Computed values

Formula & Symmetry & Method & Result \\
\hline
Mn-Fe compound Mn5Fe & Cmmm & r2SCAN & cohesive energy 3.42 eV/atom; states at Fermi level 0.51 per eV per atom; unenhanced Sommerfeld coefficient 7.26 mJ/(mol K²) \\
V-Al compound V5Al4 & I4/mmm & r2SCAN & cohesive energy 4.40 eV/atom; states at Fermi level 0.49 per eV per atom; unenhanced Sommerfeld coefficient 10.35 mJ/(mol K²); density 4.71 g/cm³ \\
Ni-In compound NiIn4 & Im-3m & r2SCAN & cohesive energy 2.92 eV/atom; states at Fermi level 0.54 per eV per atom; unenhanced Sommerfeld coefficient 6.35 mJ/(mol K²); density 7.53 g/cm³ \\
In-Sn-Bi compound In6SnBi & P4/mmm & r2SCAN & cohesive energy 2.44 eV/atom; states at Fermi level 0.44 per eV per atom; unenhanced Sommerfeld coefficient 8.32 mJ/(mol K²); density 7.70 g/cm³; formation energy with spin-orbit coupling 0.051 eV/atom \\
Ce-Mg-Pt-Ga compound Ce3Mg2Pt3Ga & Amm2 & r2SCAN & cohesive energy 4.88 eV/atom; states at Fermi level 1.27 per eV per atom; unenhanced Sommerfeld coefficient 26.91 mJ/(mol K²); density 9.42 g/cm³; formation energy with spin-orbit coupling -0.959 eV/atom \\
Au-In-Sn compound AuIn6Sn2 & P-62m & r2SCAN & cohesive energy 2.75 eV/atom; states at Fermi level 0.40 per eV per atom; unenhanced Sommerfeld coefficient 8.55 mJ/(mol K²); density 8.02 g/cm³; formation energy with spin-orbit coupling -0.046 eV/atom \\
In-Bi compound In7Bi & Fm-3m & r2SCAN & cohesive energy 2.35 eV/atom; states at Fermi level 0.43 per eV per atom; unenhanced Sommerfeld coefficient 8.16 mJ/(mol K²); density 7.68 g/cm³; formation energy with spin-orbit coupling 0.029 eV/atom \\
Ti-Ta-Mn compound TiTaMn4 & F-43m & r2SCAN & cohesive energy 4.33 eV/atom; states at Fermi level 0.88 per eV per atom; unenhanced Sommerfeld coefficient 12.48 mJ/(mol K²); density 9.14 g/cm³; formation energy with spin-orbit coupling -0.071 eV/atom \\
Nb-Ir-Zn compound Nb5Ir4Zn & P4/mmm & r2SCAN & cohesive energy 6.69 eV/atom; states at Fermi level 0.79 per eV per atom; unenhanced Sommerfeld coefficient 18.5 mJ/(mol K²); density 13.58 g/cm³; formation energy with spin-orbit coupling -0.479 eV/atom \\
Co-Ir compound Co13Ir2 & P-1 & r2SCAN & cohesive energy 5.03 eV/atom; states at Fermi level 0.71 per eV per atom; unenhanced Sommerfeld coefficient 24.9 mJ/(mol K²); density 11.1 g/cm³; formation energy with spin-orbit coupling 0.019 eV/atom \\
CuI3 & P-1 & r2SCAN+rVV10 & cohesive energy 2.21 eV/atom; states at Fermi level 0.12 per eV per atom; unenhanced Sommerfeld coefficient 1.12 mJ/(mol K²); density 5.45 g/cm³; formation energy with spin-orbit coupling -0.086 eV/atom \\
Hf-Ti-Mn compound HfTiMn4 & R3m & r2SCAN & cohesive energy 4.12 eV/atom; states at Fermi level 0.63 per eV per atom; unenhanced Sommerfeld coefficient 8.88 mJ/(mol K²); density 8.29 g/cm³; formation energy with spin-orbit coupling -0.130 eV/atom \\